{"compound": "hexagonal close-packed Ni", "method": "DFT (PBE)", "unit-cell volume [Å³]": 21.80, "number of atoms in the cell": 2}
{"compound": "V32N3", "space_group": "P2/m", "method": "r2SCAN meta-GGA", "unit cell volume [Å³]": 440.6, "number of atoms in the cell": 35}
{"compound": "TaNb2O6", "space_group": "P42/mnm", "method": "SevenNet-0 (machine-learned potential)", "volume of the unit cell [Å³]": 221.2, "number of atoms in the cell": 18, "volume per atom [Å³]": 12.29}
{"compound": "LiCuVF6", "space_group": "P312", "method": "r2SCAN meta-GGA", "remark": "doubtful", "cell volume V (9 atoms) [Å³]": 94.26}